Au8Zn2Al [C2/m] by PET-OMat-S (machine-learned potential) => conventional cell volume 378.5 Å³, number of formula units Z 2
RbW₄S₈ [#2] by r2SCAN+rVV10 => volume of the conventional unit cell 303.7 Å³, number of atoms in the cell 13
AgAuS2 [C2/m] by vdW-DF (remark: doubtful: it relaxed to a cell whose proportions differ from the given one's by over 8%) => cell volume 187.2 Å³, number of atoms in the cell 8
MnNi₃CuZn [#5] by DFT (r2SCAN) => volume of the unit cell 138.7 Å³, number of atoms in the cell 12
In₇Cl₉ [#205] by r2SCAN+rVV10 => volume of the conventional unit cell (Z = 4) 1749 Å³, volume per atom 27.33 Å³
KCoSe₂ [#15] by PET-OMat-S (machine-learned potential) (remark: not the ground state) => volume of the unit cell 426.0 Å³, number of atoms in the cell 16
TiRh₂Si [#69] by HISS => cell volume 212.8 Å³, number of formula units Z 4, volume per atom 13.30 Å³
CaPdAl [#62] by DFT (r2SCAN) => unit cell volume (Z = 4) 243.4 Å³
YPd8Zn2 [C2/m] by DFT (r2SCAN) => cell volume 341.7 Å³, number of atoms in the cell 22, volume per atom 15.53 Å³
AsSe [Fm-3m] by hybrid DFT (HSE06) => cell volume V (Z = 4) 167.9 Å³
CaSc₄Ga₅ [#123] by DFT-PBEsol => unit cell volume (10 atoms) 191.0 Å³, volume per atom 19.10 Å³
HgAsN [#156] by hybrid DFT (HSE06) (remark: doubtful: it relaxed to a cell whose proportions differ from the given one's by over 8%) => volume of the unit cell 57.51 Å³, number of atoms in the cell 3
K₂NdPmTe₄ [#10] by r2SCAN+rVV10 => unit cell volume 293.3 Å³, number of atoms in the cell 8
K₂Cu₂Cl₃Br₃ [#8] by DFT-PBEsol => unit cell volume 496.1 Å³, number of atoms in the cell 20
Mg3InAlS6 [R3m] by rVV10 => conventional cell volume (hexagonal axes) 741.5 Å³, number of atoms in the cell 33, volume per atom 22.47 Å³
PrSbO₄ [#14] by DFT (r2SCAN) => volume of the unit cell (24 atoms) 325.0 Å³
Rb12AlGe4NbS18 [Cm] by r2SCAN+rVV10 => cell volume (Z = 2) 2181 Å³
Na₂LiCa₆N₃Te₃ [#12] by DFT (r2SCAN) => unit cell volume (30 atoms) 647.3 Å³
AgCuO2 [P21/c] by vdW-DF-cx => volume of the conventional unit cell (Z = 2) 89.83 Å³
wurtzite BAs [P63mc] by DFT (r2SCAN) => unit cell volume (4 atoms) 54.78 Å³
MgMnSeTe [#25] by PET-OMat-S (machine-learned potential) (remark: not the ground state) => volume of the unit cell 118.1 Å³, number of atoms in the cell 4
KNiP [#139] by DFT-PBEsol => volume of the unit cell 539.5 Å³, number of formula units Z 8
BiCuSO [#129] by PET-MAD-S 1.6 (machine-learned potential) => cell volume 128.8 Å³, number of atoms in the cell 8, volume per atom 16.10 Å³
Ga₂TaO₅ [#58] by DFT (r2SCAN) => unit cell volume 419.5 Å³, number of atoms in the cell 32, volume per atom 13.11 Å³
Nb₂Re₃ [#12] by DFT-PBEsol => cell volume (10 atoms) 156.1 Å³, volume per atom 15.61 Å³
RaNi₂As₂ [#139] by DFT (r2SCAN) => cell volume (10 atoms) 210.5 Å³
β-MnO2 [P42/mnm] by DFT-PBEsol => unit cell volume (Z = 2) 54.06 Å³
Sc₂AlSi [#38] by DFT (r2SCAN) => cell volume (Z = 2) 156.9 Å³
PZT 50/50 [#160] by r2SCAN+rVV10 => volume of the unit cell (hexagonal axes, 30 atoms) 400.9 Å³
Si₃GeN₄ [#6] by r2SCAN+D3(BJ) => volume of the unit cell (8 atoms) 102.4 Å³
VPtAl [F-43m] by DFT (r2SCAN) => cell volume V 200.4 Å³, number of formula units Z 4
HfFe₂Si₂ [#139] by DFT (r2SCAN) => unit cell volume (10 atoms) 140.1 Å³